Calculated properties

FeNi2Pt9 (space group P4/mmm) was studied in DFT (r2SCAN), where its cell volume V equals 173.0 Å³, its number of formula units Z equals 1 and its volume per atom equals 14.42 Å³.
Lu1 Mg2 Y3 (space group P4/mmm) was studied in DFT (PBEsol), where its cell volume V equals 165.2 Å³ and its number of formula units Z equals 1.
As1 Pt1 Y1 (space group P-6m2) was studied in MACE-MPA-0 (machine-learned potential), where its cell volume V (Z = 1) equals 61.71 Å³.
InGa3TeSe3 (space group Cm) was studied in rVV10, where its cell volume V equals 457.0 Å³, its number of atoms in the cell equals 16 and its volume per atom equals 28.56 Å³.
Within CHGNet 0.3.0 (machine-learned potential), SnSiO4 (space group Cmmm) is found to have a cell volume V of 121.8 Å³ and a number of formula units Z of 2.
lithium peroxide (space group Fm-3m) was studied in SevenNet-l3i5 (machine-learned potential), where its cell volume V (8 atoms) equals 66.88 Å³.
Within PET-OMat-S (machine-learned potential), PbF2 (space group Fm-3m) is found to have a cell volume V (Z = 4) of 215.5 Å³ and a volume per atom of 17.95 Å³.
Al2 Zn3 (space group I4/mmm) was studied in DFT (LDA), where its cell volume V equals 141.4 Å³, its number of atoms in the cell equals 10 and its volume per atom equals 14.14 Å³.
Within DFT (r2SCAN), europium manganite (space group Pnma) is found to have a cell volume V of 224.8 Å³ and a number of atoms in the cell of 20.
Al2 In1 O12 Sc5 (space group P1) was studied in DFT (r2SCAN), where its cell volume V equals 222.6 Å³ and its number of atoms in the cell equals 20.
Within DFT (r2SCAN), BaSr2BN3 (space group P4/mmm) is found to have a cell volume V of 133.6 Å³ and a number of formula units Z of 1.
Within DFT (r2SCAN), C2 Ca1 Si4 Y3 (space group P2/m) is found to have a cell volume V of 191.9 Å³ and a number of atoms in the cell of 10.
Within DFT (r2SCAN), O4 Pb1 Sn1 (space group Cmmm) is found to have a cell volume V (Z = 2) of 156.7 Å³.
Within SevenNet-0 (machine-learned potential), Lu1 Nd1 O2 (space group R-3m) is found to have a cell volume V (hexagonal axes, 12 atoms) of 174.0 Å³.
alpha-phosphorus sesquisulfide was studied in rVV10, where its cell volume V equals 1367 Å³ and its number of formula units Z equals 8.
Within DFT (r2SCAN), Bi4 O11 Pb1 Ta2 Te1 (space group Pmc21) is found to have a cell volume V of 597.4 Å³ and a number of formula units Z of 2.